Simulation summary

MACE-MPA-0 (machine-learned potential) run on BaS6 in C2/c finished: cell volume (28 atoms) = 820.1 Å³
DFT-r2SCAN run on Ca2ScRh7As3 (calcium scandium rhodium arsenide) in I-4m2 finished: unit-cell volume (26 atoms) = 449.5 Å³, volume per atom = 17.29 Å³
PET-OMAD-S (machine-learned potential) run on TlBiSe2 (thallium bismuth selenide) in R-3m finished: unit cell volume (hexagonal axes, Z = 3) = 343.4 Å³
r²SCAN+rVV10 run on Hf2TiAg intermetallic in P4/mmm finished: volume of the unit cell (4 atoms) = 77.10 Å³, volume per atom = 19.28 Å³
DFT-r2SCAN run on Ca5Ag4Ga in P4/mmm finished: cell volume = 248.8 Å³, number of atoms in the cell = 10
DFT-r2SCAN run on Zr6TaNb2C2N7 in R-3m finished: volume of the unit cell (hexagonal axes, 54 atoms) = 631.8 Å³
r²SCAN+U run on In2Mo3O12 in Pbcn finished: volume of the conventional unit cell (Z = 4) = 1261 Å³
vdW-DF3-opt2 run on CsPb2F5 (cesium lead fluoride) in I4/mmm finished: unit-cell volume = 308.5 Å³, number of atoms in the cell = 16, volume per atom = 19.28 Å³
DFT-HSE06 run on MnNi2CuN in P4/mmm (remark: not the ground state) finished: volume of the conventional unit cell (Z = 1) = 56.59 Å³, volume per atom = 11.32 Å³
rev-vdW-DF2 run on RbI3 (rubidium iodide) in C2/m finished: cell volume (Z = 4) = 720.8 Å³
DFT-r2SCAN run on CdGe2O6Zn in R3 finished: cell volume V (hexagonal axes, 30 atoms) = 300.5 Å³, volume per atom = 10.02 Å³
HSE06+D3 run on N2O7Si in P-1 finished: unit cell volume = 569.2 Å³, number of formula units Z = 4, volume per atom = 14.23 Å³
DFT-r2SCAN run on BaSrZrO4 (barium strontium zirconium oxide) in C2/m finished: unit cell volume = 454.2 Å³, number of atoms in the cell = 28, volume per atom = 16.22 Å³
SevenNet-0 (machine-learned potential) run on HfNiPb intermetallic in F-43m finished: unit cell volume (Z = 4) = 238.4 Å³
r²SCAN+D3(BJ) run on KNaTe in P4/nmm finished: unit cell volume (6 atoms) = 203.3 Å³, volume per atom = 33.88 Å³
DFT (LDA) run on Pb2HgSn2Te5 (lead mercury tin telluride) in P4mm finished: conventional cell volume (Z = 1) = 298.5 Å³
rev-vdW-DF2 run on Br2Cu2O in Pmmm finished: unit cell volume = 108.1 Å³, number of atoms in the cell = 5
DFT-r2SCAN run on rock-salt HfC in Fm-3m finished: volume of the conventional unit cell (Z = 4) = 99.92 Å³
HISS run on β-CNb2 finished: unit cell volume (Z = 3) = 123.4 Å³
revPBE+D3 run on Mo2C in Pbcn finished: conventional cell volume = 144.6 Å³, number of formula units Z = 4, volume per atom = 12.05 Å³
optB88-vdW run on In2AlP2As in Cm finished: conventional cell volume (Z = 2) = 305.8 Å³
Stillinger-Weber (force field) run on Cd6SSeTe4 in Cm finished: unit cell volume = 843.7 Å³, number of formula units Z = 2
optB86b-vdW run on TaMoN (tantalum molybdenum nitride) in P4/nmm finished: unit cell volume = 74.08 Å³, number of formula units Z = 2, volume per atom = 12.35 Å³
DFT-r2SCAN run on NiPtCuIn in F-43m finished: volume of the conventional unit cell = 226.6 Å³, number of atoms in the cell = 16